Computed values

Task: estimate the r2SCAN and r2SCAN+rVV10 result for SrGa2Te4 (space group I422) (remark: signs depend on the cell's orientation).
Answer: electrons' part of the Pockels coefficient (r41) 0.00 pm/V

Task: estimate the r2SCAN+rVV10 result for BaAgInBi₂ (space group I4̄m2, no. 119).
Answer: interband ε2 (0.5 eV) 11, interband ε2 (0.75 eV) 14, interband ε2 (1 eV) 18, interband ε2 (1.25 eV) 25, interband ε2 (1.5 eV) 18 and interband ε2 (2 eV) 16

Q: What does DFT-r2SCAN give for Mo₃CrB₄ (space group Amm2, no. 38)?
A: The plasma frequency is 4.31 eV, the rms Fermi velocity is 3.80 ×10⁵ m/s, the resistivity times mean free path is 11.4 ×10⁻¹⁶ Ω m², the lowest plasma frequency is 4.10 eV, the highest plasma frequency is 4.51 eV and the resistivity times mean free path along best axis is 10.7 ×10⁻¹⁶ Ω m².

Q: What does r2SCAN+D4 give for CoSb₃ skutterudite?
A: The bulk modulus is 95 GPa.
As measured, it has a bulk modulus of 84 GPa (skutterudite).

Task: estimate the DFT-r2SCAN result for ordered ZnSe₀.₂S₀.₈ (space group I4̄m2, no. 119) (at 600 K).
Answer: frequency below which heat is carried in 100 nm grains (50%) 62 cm-1 and frequency below which heat is carried in 100 nm grains (90%) 131 cm-1

Task: estimate the r2SCAN+U result for ZnFe₂F₆ (space group P4₂/mnm, no. 136).
Answer: theoretical least direct gap 2.52 eV

Q: What does DFT-r2SCAN give for Pd₂In₂Sn (space group Pmmn, no. 59)?
A: The energy of formation is -0.46 eV/atom.

Q: What does DFT-r2SCAN give for ordered In₀.₅Al₀.₅P (space group P4̄m2, no. 115) (at 300 K)?
A: The median free path (heat carriers) is 300 nm, the median speed (heat carriers) is 3.1 km/s and the median lifetime (heat carriers) is 93 ps.

Q: What does DFT-r2SCAN give for AgCuGa₂O₄ (space group P6̄m2, no. 187) (at 300 K)?
A: The median free path (heat carriers) is 67 nm, the median speed (heat carriers) is 3.6 km/s and the median lifetime (heat carriers) is 21 ps.

Task: estimate the Meep, on r2SCAN with the gap of HSE06 result for Zn₃CrN₄ (space group Pmn2₁, no. 31).
Answer: wire-grid extinction ratio at 365 nm 23.3 dB and wire-grid transmittance at 365 nm 68 %

Q: What does DFT-r2SCAN give for melt-quenched amorphous In₀.₆Sn₀.₃₅Ga₀.₀₅Ox (remark: a learned potential made the glass)?
A: The static dielectric constant is 15.509.

Q: What does DFT-PBEsol give for TiAgAl₆ (space group P4/mmm, no. 123)?
A: The lowest optical phonon at the zone centre (negative if imaginary) is 48.86 cm⁻¹.

Q: What does HSE06 + spin-orbit coupling give for p-type conduction in NaBr·2H₂O (space group P2₁/c, no. 14) (remark: The holes are so heavy that they may hop rather than move in bands, which the calculation assumes)?
A: The Seebeck coefficient at 300 K (doping 1e+18 per cm³) is 739 μV/K, the Seebeck coefficient at 300 K (doping 1e+19 per cm³) is 540 μV/K, the Seebeck coefficient at 300 K (doping 1e+20 per cm³) is 342 μV/K and the Seebeck coefficient at 300 K (doping 1e+21 per cm³) is 146 μV/K.

Task: estimate the DFT-r2SCAN result for the (101̄3) surface plane of CaTbPd₂P₂ (space group P6₃/mmc, no. 194).
Answer: surface energy 1.19 J/m2

Q: What does r2SCAN+U give for Ti₂VO₅ (space group C2/c, no. 15)?
A: The highest phonon frequency is 788 cm-1, the highest longitudinal phonon frequency at gamma is 777 cm-1, the mean phonon frequency is 380 cm-1, the Debye temperature of the mean phonon frequency is 728 K, the widest phonon gap is 0 cm-1 and the zero point energy is 70.6 meV/atom.

Q: What does DFT-r2SCAN give for Li₄RaB₂N₄ (space group C2/c, no. 15)?
A: The nearest neighbours (B–N) is 1.33 Å, the nearest neighbours (Li–N) is 2.01 Å and the nearest neighbours (Ra–N) is 2.97 Å.

Task: estimate the r2SCAN+rVV10 result for K₂CeI₆ (space group R3̄, no. 148).
Answer: electrons per atom (filled shells, K 3p) 6.0, band centre from the valence band top (filled shells, K 3p) -12.72 eV, electrons per atom (filled shells, Ce 5d) 2.1, electrons per atom (filled shells, Ce 4f) 1.1, band centre from the valence band top (filled shells, Ce 4f) -0.44 eV and electrons per atom (filled shells, I 5p) 5.3

Task: estimate the r2SCAN on a learned potential's paths result for Cu vacancy migration in chalcopyrite CuInSe₂ (space group I4̄2d, no. 122) (path: the easiest).
Answer: migration barrier 1.12 eV

Task: estimate the r2SCAN+rVV10 with HSE06 band edges result for Sn vacancy in ZrSnS3 (space group Pnma) (remark: further charges may be stable).
Answer: zero phonon line (hole capture at charge -1) 0.87 eV and classical barrier to nonradiative capture (hole capture at charge -1) 0.02 eV

Q: What does r2SCAN + spin-orbit coupling give for electrons in BaAgScS3 (space group P21/m) (remark: The undoped crystal's own electrons and holes change the coefficient by 10 μV/K or more up to 10¹⁸ per cm³ at 900 K, and the second set's often at heavier doping and lower temperature too. Those values hang on the gap, and on giving electrons and holes the same relaxation time. r2SCAN usually makes a gap too narrow. HSE06 gives these bands a gap of 1.66 eV)?
A: The Seebeck coefficient at 600 K (doping 1e+18 per cm³) is -546 μV/K, the Seebeck coefficient at 600 K (doping 1e+19 per cm³) is -349 μV/K, the Seebeck coefficient at 600 K (doping 1e+20 per cm³) is -164 μV/K and the Seebeck coefficient at 600 K (doping 1e+21 per cm³) is -41 μV/K.

Task: estimate the DFT-r2SCAN result for CsTlSc₂S₄ (space group P6̄m2, no. 187).
Answer: energy above hull 8 meV/atom, cohesive energy 4.61 eV/atom, density 4.70 g/cm³ and formation energy with spin-orbit coupling -1.761 eV/atom

Q: What does DFT-HSE06 give for the (101̄4) surface plane of KErTe₂ (space group R3̄m, no. 166) (outermost layer Te, subsurface KEr, from the bulk band edges) (remark: 4f levels left out)?
A: The surface ionization energy is 4.85 eV.

Task: estimate the DFT-r2SCAN result for amorphous SiO2/largely crystalline HfO2 with an oxide layer of 50% La and 50% Pa (remark: a learned potential made the glass).
Answer: threshold shift -0.387 V, added thickness 3.163 Å and energy per cation from its crystalline oxide -0.209 eV

Task: estimate the r2SCAN+U result for Rb₃MoF₈ (space group Cmc2₁, no. 36).
Answer: nearest neighbours (Mo–F) 1.94 Å and nearest neighbours (Rb–F) 2.78 Å